First-principles data

1. tetragonal CsAgCl2 (space group No. 127): PBEsol formation energy per atom -1.24 eV/atom
2. orthorhombic Ag3U4O13 (space group No. 38): r2SCAN+U formation energy per atom -2.50 eV/atom
3. cubic K3LiBr4 (space group No. 221): PBE+D3 formation energy per atom -2.07 eV/atom
4. hexagonal Pd2AgSn (space group No. 187): PBE formation energy per atom -0.13 eV/atom
5. orthorhombic SrPd2H3 (space group No. 71): r2SCAN formation energy per atom -0.46 eV/atom
6. rock-salt silver(I) bromide (space group No. 225): HSE06 formation energy per atom -0.49 eV/atom; vs expt.: formation enthalpy -99.2 kJ/mol (298 K)
7. trigonal Mo2H3 (space group No. 164): PBE formation energy per atom 0.00 eV/atom
8. Ca3Sb2 (space group I-43d): r2SCAN formation energy per atom -1.07 eV/atom; vs expt.: Ca3Sb2 (phase not stated): formation enthalpy -174 kcal/mol, or -1.51 eV/atom (298 K)
9. tavorite-type lithium iron fluorosulphate: r2SCAN+U formation energy per atom -2.02 eV/atom
10. orthorhombic CuGe2N3 (space group No. 36): r2SCAN formation energy per atom -0.02 eV/atom
11. tetragonal LiAgH2 (space group No. 132): r2SCAN+rVV10 formation energy per atom -0.02 eV/atom
12. rhombohedral MnFeNbO6 (space group No. 146): r2SCAN+U formation energy per atom -2.19 eV/atom
13. anti-NiAs-type MoH: r2SCAN formation energy per atom 0.01 eV/atom
14. cubic FrSbO3 (space group No. 227): HSE06+D3 formation energy per atom -1.45 eV/atom
15. tetragonal LiCd2AlS4 (space group No. 121): HSE06 formation energy per atom -1.10 eV/atom
16. monoclinic MoO3·2H2O (space group No. 12): r2SCAN+rVV10 formation energy per atom -1.46 eV/atom; vs expt.: H2MoO4(H2O) (P21/c): formation enthalpy -1360 kJ/mol (298.15 K, yellow form)